DFT results

compound  space group  case  theory  result
BaRh2GeAs  I4mm, #107  -  PBEsol+DMFT  γ 5.785 mJ/(mol K²)
HfRuIrAl  F-43m, #216  -  r2SCAN  heat capacity at constant volume (50 K) 19.6 J/(mol K); heat capacity at constant volume (100 K) 55.6 J/(mol K); heat capacity at constant volume (200 K) 84.0 J/(mol K); heat capacity at constant volume (298 K) 92.0 J/(mol K); heat capacity at constant volume (600 K) 97.6 J/(mol K); heat capacity at constant volume (1000 K) 99.2 J/(mol K)
SrCaAgSi3  Fmmm  -  r2SCAN  energy above the hull (EAH) 8 meV atom⁻¹; crystal binding energy relative to isolated atoms 3.97 eV atom⁻¹; density of states at the Fermi energy 0.12 per eV per atom; unrenormalised electronic heat capacity coefficient 1.62 mJ/(mol K²); mass density 3.89 g/cm^3
La3Ni2Ru2P4  P-3m1  -  r2SCAN  energy above the hull (EAH) 62 meV atom⁻¹; crystal binding energy relative to isolated atoms 5.45 eV atom⁻¹; density of states at the Fermi energy 0.65 per eV per atom; unrenormalised electronic heat capacity coefficient 16.9 mJ/(mol K²); mass density 6.89 g/cm^3
Sc2Mn2CoAl  C2/m  -  PBEsol+DMFT  γ 47.550 mJ/(mol K²)
Sc3PtAl3Ge2  P-62m, #189  -  r2SCAN  energy above the hull (EAH) 0.0 meV atom⁻¹; crystal binding energy relative to isolated atoms 4.98 eV atom⁻¹; density of states at the Fermi energy 0.44 per eV per atom; unrenormalised electronic heat capacity coefficient 9.45 mJ/(mol K²); mass density 5.87 g/cm^3; energy of formation including the spin-orbit interaction -0.947 eV atom⁻¹
CuZrTe2  P2_1/m, #11  -  r2SCAN+rVV10  energy above the hull (EAH) 93 meV atom⁻¹; crystal binding energy relative to isolated atoms 4.48 eV atom⁻¹; density of states at the Fermi energy 0.35 per eV per atom; unrenormalised electronic heat capacity coefficient 3.32 mJ/(mol K²); mass density 6.88 g/cm^3; energy of formation including the spin-orbit interaction -0.692 eV atom⁻¹
BaMg2RuGa  P4/mmm, #123  -  r2SCAN  energy above the hull (EAH) 53 meV atom⁻¹; crystal binding energy relative to isolated atoms 3.15 eV atom⁻¹; density of states at the Fermi energy 0.42 per eV per atom; unrenormalised electronic heat capacity coefficient 4.95 mJ/(mol K²); mass density 4.68 g/cm^3
Fe3GaCd2  P4/mmm, #123  in the Fe3GaAl2 lattice  PBEsol+DMFT  γ 107.34 mJ/(mol K²)
Hf3Zr3CoAl2  P-62m, #189  -  PBEsol+DMFT  γ 27.630 mJ/(mol K²)
Gd(SeO3)Cl  Pnma, #62  -  r2SCAN  vibrational entropy at 50 K 21.6 J/(mol K); vibrational entropy at 100 K 58.8 J/(mol K); vibrational entropy at 200 K 120.6 J/(mol K); vibrational entropy at 298 K 165.6 J/(mol K); vibrational entropy at 600 K 258.0 J/(mol K); vibrational entropy at 1000 K 331.2 J/(mol K)
Na2Ca(PO4)F  P21/c  -  r2SCAN, harmonic  vibrational contribution to the entropy at 298 K using the r²SCAN functional 181.8 J/(mol K); frequency of the top phonon branch at Γ at the r2SCAN level, ignoring LO-TO splitting 1128 cm-1; frequency of the most unstable phonon mode from r2SCAN (negative, or 0 if all modes are stable) 0 cm-1; min ω_opt(Γ) (r2SCAN, < 0 if imaginary) 52 cm-1; average phonon frequency ⟨ω⟩ calculated with r2SCAN 386 cm-1; zero-point vibrational energy (ZPVE) from the r2SCAN meta-GGA 71.8 meV atom⁻¹